DFT results

Ca2PdAu (P21/m) / DFT (r2SCAN) / width of the photon-energy range with hyperbolic dispersion: 0.00 eV / average imaginary part of the interband relative permittivity (800–2500 nm): 16
In2PtRh3Y2 (P3m1, #156) / DFT (r2SCAN) / width of the photon-energy range with hyperbolic dispersion: 0.00 eV / average imaginary part of the interband relative permittivity (800–2500 nm): 42
PdRhMg2 (P4/mmm, #123) / DFT (r2SCAN) / width of the photon-energy range with hyperbolic dispersion: 0.00 eV / average imaginary part of the interband relative permittivity (800–2500 nm): 26
WTa3 (Immm, #71) / DFT (r2SCAN) / width of the photon-energy range with hyperbolic dispersion: 0.00 eV / average imaginary part of the interband relative permittivity (800–2500 nm): 34
Pd4Sr2GeSi3 (P-4m2, #115) / DFT (r2SCAN) / width of the photon-energy range with hyperbolic dispersion: 0.00 eV / average imaginary part of the interband relative permittivity (800–2500 nm): 39
CuRu4Y5 (P4/mmm, #123) / DFT (r2SCAN) / width of the photon-energy range with hyperbolic dispersion: 0.00 eV / average imaginary part of the interband relative permittivity (800–2500 nm): 27
PtLi (P-6m2, #187) / DFT (r2SCAN) / width of the photon-energy range with hyperbolic dispersion: 1.56 eV / average imaginary part of the interband relative permittivity (800–2500 nm): 16
Ag6MgY5 (Immm, #71) / DFT (r2SCAN) / width of the photon-energy range with hyperbolic dispersion: 0.00 eV / average imaginary part of the interband relative permittivity (800–2500 nm): 30
CoMg2La6N (I4/m, #87) / DFT (r2SCAN) / width of the photon-energy range with hyperbolic dispersion: 0.00 eV / average imaginary part of the interband relative permittivity (800–2500 nm): 32
Ga2Cu2La (I4/mmm, #139) / DFT (r2SCAN) / width of the photon-energy range with hyperbolic dispersion: 0.00 eV / average imaginary part of the interband relative permittivity (800–2500 nm): 29
Ni2Zr2Mg (P4/mbm, #127) / DFT (r2SCAN) / width of the photon-energy range with hyperbolic dispersion: 0.00 eV / average imaginary part of the interband relative permittivity (800–2500 nm): 44
Mg13Li3 (Amm2, #38) / DFT (r2SCAN) / width of the photon-energy range with hyperbolic dispersion: 0.00 eV / average imaginary part of the interband relative permittivity (800–2500 nm): 55
In7PdSr2 (P-4m2, #115) / DFT (r2SCAN) / width of the photon-energy range with hyperbolic dispersion: 0.00 eV / average imaginary part of the interband relative permittivity (800–2500 nm): 29
PtPd2Ni (P4/mmm, #123) / DFT (r2SCAN) / width of the photon-energy range with hyperbolic dispersion: 0.00 eV / average imaginary part of the interband relative permittivity (800–2500 nm): 47
CrTaTi (Imma, #74) / DFT (r2SCAN) / width of the photon-energy range with hyperbolic dispersion: 0.00 eV / average imaginary part of the interband relative permittivity (800–2500 nm): 43
PdMo2Hf3 (Cmmm, #65) / DFT (r2SCAN) / width of the photon-energy range with hyperbolic dispersion: 0.00 eV / average imaginary part of the interband relative permittivity (800–2500 nm): 41
Sn3Ir2Sc3 (P-62m, #189) / DFT (r2SCAN) / width of the photon-energy range with hyperbolic dispersion: 0.00 eV / average imaginary part of the interband relative permittivity (800–2500 nm): 52
CuPtZr (I4mm, #107) / DFT (r2SCAN) / width of the photon-energy range with hyperbolic dispersion: 0.00 eV / average imaginary part of the interband relative permittivity (800–2500 nm): 10
Ca2Ga2Sn (Cmmm) / DFT (r2SCAN) / width of the photon-energy range with hyperbolic dispersion: 0.00 eV / average imaginary part of the interband relative permittivity (800–2500 nm): 22
Sn6As2Te3S (C2/m, #12) / r2SCAN+rVV10 / width of the photon-energy range with hyperbolic dispersion: 0.00 eV / average imaginary part of the interband relative permittivity (800–2500 nm): 25
Au3Cu2Pd7 (Fmmm, #69) / DFT (r2SCAN) / width of the photon-energy range with hyperbolic dispersion: 0.00 eV / average imaginary part of the interband relative permittivity (800–2500 nm): 37
Pt7LaSb2P2 (I4/mmm, #139) / DFT (r2SCAN) / width of the photon-energy range with hyperbolic dispersion: 0.00 eV / average imaginary part of the interband relative permittivity (800–2500 nm): 42
PbLuH (P-6m2, #187) / DFT (r2SCAN) / width of the photon-energy range with hyperbolic dispersion: 0.63 eV / average imaginary part of the interband relative permittivity (800–2500 nm): 2.0
Sc3Rh2Al (P4/mmm) / DFT (r2SCAN) / width of the photon-energy range with hyperbolic dispersion: 0.00 eV / average imaginary part of the interband relative permittivity (800–2500 nm): 28